| compound | space group | method | result |
|---|---|---|---|
| BaF4Mg | Cmc21 | r2SCAN meta-GGA | high-frequency relative permittivity 2.23; lowest zone-centre optical mode frequency 55 cm^-1; highest optical phonon frequency for q → 0 including the nonanalytic term 569 cm^-1; mean wavenumber of the polar vibrational modes 80 cm^-1 |
| H2LaLiO3 | P21 | HSE06 hybrid DFT | high-frequency relative permittivity 2.93; lowest zone-centre optical mode frequency 97 cm^-1; highest optical phonon frequency for q → 0 including the nonanalytic term 3802 cm^-1 |